According to DFT (r2SCAN), Zr5VSb2 (I4/mcm) (remark: metallic, and in good metals electrons carry most of the heat) has a B/G of 2.01, a vl of 4.94 km/s, a transverse acoustic velocity of 2.70 km/s, an average sound velocity of 3.01 km/s, a θD of 321 K and a theoretical minimum κL of 0.74 W/m-K. At the DFT (r2SCAN) level, Ca2In5Sn (Pbam) (remark: metallic, and in good metals electrons carry most of the heat) shows a B/G of 2.07, a vl of 3.40 km/s, a transverse acoustic velocity of 1.84 km/s, an average sound velocity of 2.05 km/s, a θD of 207 K and a theoretical minimum κL of 0.45 W/m-K. According to DFT (r2SCAN), BaMgH4 (Cmcm) has a B/G of 1.20, a vl of 4.81 km/s, a transverse acoustic velocity of 3.02 km/s, an average sound velocity of 3.33 km/s, a θD of 416 K and a theoretical minimum κL of 1.1 W/m-K. At the DFT (r2SCAN) level, orthorhombic SrCu5Al7 (Imm2) (remark: metallic, and in good metals electrons carry most of the heat) shows a B/G of 1.37, a vl of 6.38 km/s, a transverse acoustic velocity of 3.88 km/s, an average sound velocity of 4.29 km/s, a θD of 516 K and a theoretical minimum κL of 1.3 W/m-K. At the DFT (r2SCAN) level, Ti3AlN (Pm-3m) (remark: metallic, and in good metals electrons carry most of the heat) shows a B/G of 5.78, a vl of 6.96 km/s, a transverse acoustic velocity of 2.61 km/s, an average sound velocity of 2.96 km/s, a θD of 367 K and a theoretical minimum κL of 1.2 W/m-K. At the DFT (r2SCAN) level, orthorhombic ZrMn4Ge6 (Fmm2) (remark: metallic, and in good metals electrons carry most of the heat) shows a B/G of 1.88, a vl of 4.84 km/s, a transverse acoustic velocity of 2.70 km/s, an average sound velocity of 3.01 km/s, a θD of 355 K and a theoretical minimum κL of 0.90 W/m-K. At the DFT (r2SCAN) level, Sc2CrTeO8 (Cmmm) shows a B/G of 2.07, a vl of 8.14 km/s, a transverse acoustic velocity of 4.41 km/s, an average sound velocity of 4.92 km/s, a θD of 653 K and a theoretical minimum κL of 1.9 W/m-K. At the r2SCAN+rVV10 level, orthorhombic BaCaMgSbAs (Cmc2_1) shows a B/G of 1.50, a vl of 4.27 km/s, a transverse acoustic velocity of 2.54 km/s, an average sound velocity of 2.81 km/s, a θD of 268 K and a theoretical minimum κL of 0.53 W/m-K. According to DFT (r2SCAN), orthorhombic Cr3CoN (Cmcm) (remark: metallic, and in good metals electrons carry most of the heat) has a B/G of 1.57, a vl of 5.72 km/s, a transverse acoustic velocity of 3.35 km/s, an average sound velocity of 3.72 km/s, a θD of 497 K and a theoretical minimum κL of 1.4 W/m-K. According to DFT (r2SCAN), orthorhombic Co2Pt (Pnma) (remark: metallic, and in good metals electrons carry most of the heat) has a B/G of 2.28, a vl of 5.01 km/s, a transverse acoustic velocity of 2.64 km/s, an average sound velocity of 2.95 km/s, a θD of 378 K and a theoretical minimum κL of 1.1 W/m-K. At the DFT (r2SCAN) level, triclinic Mn4Ga11 (P-1) (remark: metallic, and in good metals electrons carry most of the heat) shows a B/G of 1.81, a vl of 4.22 km/s, a transverse acoustic velocity of 2.38 km/s, an average sound velocity of 2.65 km/s, a θD of 317 K and a theoretical minimum κL of 0.81 W/m-K. According to DFT (r2SCAN), monoclinic NaGeTaO5 (C2/c) has a B/G of 1.72, a vl of 5.29 km/s, a transverse acoustic velocity of 3.03 km/s, an average sound velocity of 3.36 km/s, a θD of 428 K and a theoretical minimum κL of 1.2 W/m-K. At the r2SCAN+rVV10 level, C9H5N3S (P-1) shows a B/G of 2.20, a vl of 3.64 km/s, a transverse acoustic velocity of 1.94 km/s, an average sound velocity of 2.16 km/s, a θD of 292 K and a theoretical minimum κL of 0.86 W/m-K. According to DFT (r2SCAN), trigonal Sc2WO6 (P321) has a B/G of 2.30, a vl of 6.81 km/s, a transverse acoustic velocity of 3.57 km/s, an average sound velocity of 4.00 km/s, a θD of 524 K and a theoretical minimum κL of 1.5 W/m-K. According to DFT (r2SCAN), monoclinic RhZn2Ga (P2_1/m) (remark: metallic, and in good metals electrons carry most of the heat) has a B/G of 2.68, a vl of 4.77 km/s, a transverse acoustic velocity of 2.38 km/s, an average sound velocity of 2.67 km/s, a θD of 330 K and a theoretical minimum κL of 0.91 W/m-K. According to r2SCAN+rVV10, rhombohedral Ba2MgPt (R3m) (remark: metallic, and in good metals electrons carry most of the heat) has a B/G of 3.64, a vl of 2.20 km/s, a transverse acoustic velocity of 0.99 km/s, an average sound velocity of 1.11 km/s, a θD of 98 K and a theoretical minimum κL of 0.20 W/m-K. At the r2SCAN+U level, Gd5Mo2O12 (P1) shows a B/G of 2.40, a vl of 5.66 km/s, a transverse acoustic velocity of 2.93 km/s, an average sound velocity of 3.27 km/s, a θD of 407 K and a theoretical minimum κL of 1.1 W/m-K. According to DFT (r2SCAN), tetragonal Sc5Ga4Al (P4/mmm) (remark: metallic, and in good metals electrons carry most of the heat) has a B/G of 2.26, a vl of 5.29 km/s, a transverse acoustic velocity of 2.79 km/s, an average sound velocity of 3.12 km/s, a θD of 350 K and a theoretical minimum κL of 0.86 W/m-K. According to DFT (r2SCAN), Mg2ZnIn3 (Cm) (remark: metallic, and in good metals electrons carry most of the heat) has a B/G of 3.95, a vl of 3.25 km/s, a transverse acoustic velocity of 1.41 km/s, an average sound velocity of 1.60 km/s, a θD of 169 K and a theoretical minimum κL of 0.43 W/m-K. According to DFT (r2SCAN), monoclinic Sr2Sb2O2S3 (C2/m) has a B/G of 1.99, a vl of 4.19 km/s, a transverse acoustic velocity of 2.30 km/s, an average sound velocity of 2.56 km/s, a θD of 272 K and a theoretical minimum κL of 0.62 W/m-K. At the DFT (r2SCAN) level, tetragonal Y2NiAl8 (P4/mmm) (remark: metallic, and in good metals electrons carry most of the heat) shows a B/G of 1.26, a vl of 7.01 km/s, a transverse acoustic velocity of 4.35 km/s, an average sound velocity of 4.80 km/s, a θD of 546 K and a theoretical minimum κL of 1.3 W/m-K. According to DFT (r2SCAN), orthorhombic Y6Ni2In (Immm) (remark: metallic, and in good metals electrons carry most of the heat) has a B/G of 2.28, a vl of 4.14 km/s, a transverse acoustic velocity of 2.18 km/s, an average sound velocity of 2.43 km/s, a θD of 246 K and a theoretical minimum κL of 0.54 W/m-K. At the DFT (r2SCAN) level, Ag2MgGaF7 weberite shows a B/G of 2.70, a vl of 4.89 km/s, a transverse acoustic velocity of 2.43 km/s, an average sound velocity of 2.73 km/s, a θD of 347 K and a theoretical minimum κL of 0.99 W/m-K. At the DFT (r2SCAN) level, triclinic La5C2Cl9 (P-1) shows a B/G of 2.13, a vl of 3.78 km/s, a transverse acoustic velocity of 2.03 km/s, an average sound velocity of 2.27 km/s, a θD of 231 K and a theoretical minimum κL of 0.51 W/m-K.